Simulation summary

| formula | symmetry | system | theory | remark | result |
|---|---|---|---|---|---|
| I5 In1 Pb2 | I4/mcm | - | r²SCAN+rVV10 | - | max. phonon frequency 123 cm⁻¹; highest Γ-point LO phonon wavenumber 120 cm⁻¹; mean phonon frequency 58 cm⁻¹; first-moment Debye temperature 111 K; widest phononic band gap 0 cm⁻¹; zero-point energy 10.8 meV per atom |
| amorphous Fe73B14Si13 | - | - | r2SCAN meta-GGA | a learned potential made the glass | density ρ 6.97 g/cm3 |
| Ir1 Mn1 Ta1 Zn1 | I-4m2 | - | r2SCAN meta-GGA | - | NN Mn–Zn separation 2.68 Å; NN Ta–Ir separation 2.68 Å; NN Ta–Mn separation 2.68 Å |
| K2 O1 Se3 U1 | Immm | - | r²SCAN shifted to the HSE06 gap + SOC | - | refractive index along the a axis at 589 nm 2.34; refractive index nb at 589 nm 2.83; refractive index for 589 nm light polarised parallel to the c-axis 3.02 |
| F6 Ir1 Zn1 | R-3 | (10-11) facet, top layer half a layer of Zn, then F | r2SCAN meta-GGA | - | position of filled surface states above the valence band edge 0.30 eV; mean of the two principal surface stresses (tension positive) -0.9 N/m |
| Br2 Se1 Y2 | R-3m | - | r²SCAN+rVV10 | - | unscreened Drude plasma energy 3.08 eV; lowest bare plasma energy over all polarisations 0.23 eV; energy of the lowest-lying plasmon 2.94 eV; extent of the optically clear region above the plasmon energy 1.32 eV; absorptance averaged over the solar spectrum in the opaque limit 47 % |
| MAB phase manganese aluminium boride | - | 600 K | r2SCAN meta-GGA | - | upper cut-off frequency enclosing 50% of the integrated spectral thermal conductivity κ(ω) 147 cm⁻¹; upper cut-off frequency enclosing 90% of the integrated spectral thermal conductivity κ(ω) 238 cm⁻¹ |
| Al0.5Ga0.5N/Al0.125Ga0.875N on GaN(0001) | - | - | HSE06 + SOC | this method failed a lab check: barrier for holes | VBO (Al0.5Ga0.5N relative to Al0.125Ga0.875N) -0.230 eV |
| C2 Na1 O6 Rb3 | P-3m1 | - | r²SCAN + SOC | - | VB spin splitting 0.00 meV; VB spin-splitting coefficient α 0.00 eV Å; conduction-band spin splitting 0.00 meV; coefficient α of the linear-in-k spin splitting in the conduction band 0.00 eV Å |
| Co6ZnGaSn4 | P6/mmm | - | HSE06 hybrid DFT | - | net spin moment 0.74 μ_B/atom |
| Ca3 P4 Sr2 | P21/c | - | HSE06 hybrid DFT | - | calculated smallest direct gap 1.64 eV; calculated fundamental gap including spin–orbit effects 1.52 eV |
| Ba2Cu3ZnF14 | C2/c | - | r2SCAN meta-GGA | - | electron effective mass along the b axis 6.9 m₀ |
| Mg3Sc4Al | P4/mmm | - | HSE06 hybrid DFT | - | lowest zone-centre optic mode frequency (negative when imaginary) 93.80 cm⁻¹ |
| Ge1 In2 Ni3 | P6/mmm | at the lattice parameters of Ni3In2Sn | HSE06 hybrid DFT | - | calculated bandgap energy 0.00 eV |
| Ca4 Ga1 Zn2 | R-3m | - | r2SCAN meta-GGA | - | compression modulus 29 GPa |
| Au1 Nb1 O8 P2 | C2/m | hole transport | r²SCAN + SOC | The undoped crystal's own electrons and holes change the coefficient by 10 μV/K or more up to 10¹⁹ per cm³ at 900 K, and the second set's often at heavier doping and lower temperature too. Those values hang on the gap, and on giving electrons and holes the same relaxation time. r2SCAN usually makes a gap too narrow. HSE06 gives these bands a gap of 2.25 eV; The holes are so heavy that they may hop rather than move in bands, which the calculation assumes | thermopower at 300 K for a doping level of 1e+18 cm⁻³ 752 μV/K; thermopower at 300 K for a doping level of 1e+19 cm⁻³ 554 μV/K; thermopower at 300 K for a doping level of 1e+20 cm⁻³ 356 μV/K; thermopower at 300 K for a doping level of 1e+21 cm⁻³ 156 μV/K |
| Ba2 O8 Zr3 | C2/m | hole transport | HSE06 + SOC | - | maximum PF/τ at 300 K 22 ×10¹⁰ W/(m K² s); maximum PF/τ at 600 K 31 ×10¹⁰ W/(m K² s); maximum PF/τ at 900 K 32 ×10¹⁰ W/(m K² s) |
| Ag2MgSiSe4 | I-4 | - | phonons at Γ and the response to a field (r²SCAN+rVV10) | - | AMSET input static dielectric constant ε0 8.5; effective polar-mode energy Epo 25 meV |
| Ga1 Mg1 Mn2 O6 | P1 | - | r²SCAN+U | - | elastic stiffness C24 23.6 GPa; elastic stiffness C25 -5.5 GPa; elastic stiffness C26 -0.7 GPa; elastic stiffness C34 18.5 GPa; elastic stiffness C35 -5.8 GPa; elastic stiffness C36 2.2 GPa |
| Cu2 Ir1 Ti3 | Cmmm | - | r2SCAN meta-GGA | - | NN Ti–Cu separation 2.57 Å; NN Ti–Ir separation 2.65 Å |
| Bi2 Hf6 P1 | P-62m | - | SCAN+rVV10 | - | E_form -0.52 eV atom⁻¹ |
| I4/mmm Bi2O2Se(103) on P-4m2 Ga2AsP(100) [zincblende (110)] | - | - | r²SCAN+rVV10 with HSE06 band edges | - | VBO (Bi2O2Se relative to Ga2AsP) -0.801 eV; CBO (Bi2O2Se relative to Ga2AsP) -1.61 eV |
| Mg1 S3 Zr1 | P21/m | - | r2SCAN meta-GGA | - | compression modulus 52 GPa |
| Al1 Rb1 Te4 Th1 | P21/m | - | r²SCAN+rVV10 | - | energy above the hull (EAH) 30 meV per atom; atomization energy per atom 4.12 eV atom⁻¹; density ρ 5.59 g/cm3; heat of formation with spin-orbit effects included -1.125 eV atom⁻¹ |
| RuCo2AlC | P4/mmm | - | MACE-MPA-0 (machine-learned potential) | - | compression modulus 218 GPa |
| Ge2Sb2Se5 | P-3m1 | - | r²SCAN + SOC | The undoped crystal's own electrons and holes change the coefficient by 10 μV/K or more up to 10¹⁸ per cm³ at 600 K and up to 10¹⁹ at 900 K, and the second set's often at heavier doping and lower temperature too. Those values hang on the gap, and on giving electrons and holes the same relaxation time. r2SCAN usually makes a gap too narrow. HSE06 gives these bands a gap of 0.38 eV | S (undoped, τ ∝ 1/DOS, 900 K) -27 μV/K |
| Au3 In1 Pd4 | I4/mmm | - | r2SCAN meta-GGA | metallic, and in good metals electrons carry most of the heat | κel at 300 K from the Wiedemann–Franz relation 150 W m⁻¹ K⁻¹; Pugh ratio (K/G) 3.72; longitudinal speed of sound 3.90 km s⁻¹; shear-wave speed cs 1.74 km s⁻¹; Debye sound velocity vD 1.96 km s⁻¹; Debye temperature TD 230 K; theoretical minimum κL 0.64 W m⁻¹ K⁻¹ |
| W3GaAl3Ge2 | C2 | - | r2SCAN meta-GGA | metallic, and in good metals electrons carry most of the heat | Pugh ratio (K/G) 1.62; longitudinal speed of sound 5.69 km s⁻¹; shear-wave speed cs 3.31 km s⁻¹; Debye sound velocity vD 3.67 km s⁻¹; Debye temperature TD 444 K; theoretical minimum κL 1.1 W m⁻¹ K⁻¹ |
| B1 Cd1 Mg2 N3 | P63/mmc | - | DFT (PBEsol) | - | compression modulus 104 GPa |
| Bi4Ge3O12(100) (I-43d) with a GeS(001) (Pnma) overlayer | - | - | r²SCAN+rVV10 | - | interface separation energy 0.757 J/m²; minimum distance across the interface d_min 1.84 Å; interfacial dipole -0.399 eV |
| La2Mo2C3 | P21/c | - | r2SCAN meta-GGA | - | Fermi-level DOS projected onto La 5d orbitals (per eV per La atom) 0.40; Fermi-level DOS projected onto La 4f orbitals (per eV per La atom) 0.089; Fermi-level DOS projected onto Mo 4d orbitals (per eV per Mo atom) 0.67; Fermi-level DOS projected onto C 2p orbitals (per eV per C atom) 0.12 |
| Ge1 Lu2 O5 | P21/c | - | r2SCAN meta-GGA | - | shear modulus μ 59.3 GPa; Young's modulus 155 GPa; Poisson's ratio 0.31; density ρ 8.14 g/cm3; K 127 GPa; universal anisotropy index A^U 1.3 |